| formula | symmetry | system | theory | remark | result |
|---|---|---|---|---|---|
| monoclinic hafnium(IV) oxide | P21/c | Mg–Mg complex (Mg_Hf–Mg_Hf) | PBE0 | Mg_Hf–Mg_Hf(-4) may not be converged | transition level (2−/4−) above Ev 2.39 eV |
| rutile tin(IV) oxide | P42/mnm | Nb–In complex (Nb_Sn–In_Sn) | HSE06 | - | donor level (+/0) above Ev 0.23 eV; donor ionization energy (+/0) 2.61 eV |